Simulation summary

Formula  Symmetry  Functional  Result
tetragonal AlLiO₂  P4₁2₁2, tetragonal  PET-MAD-S 1.6+D3(BJ) (machine-learned potential)  cell volume 163.8 Å³; number of atoms in the cell 16; volume per atom 10.24 Å³
B2 AlPd  Pm3̄m, cubic  HSEsol  cell volume (Z = 1) 27.82 Å³; volume per atom 13.91 Å³
Sc3AlN4  P-6m2  MACE-MPA-0 (machine-learned potential)  cell volume 101.0 Å³; number of formula units Z 1
hexagonal CuS  P6₃mc, hexagonal  PET-OMAD-S (machine-learned potential)  cell volume 67.34 Å³; number of formula units Z 2; volume per atom 16.83 Å³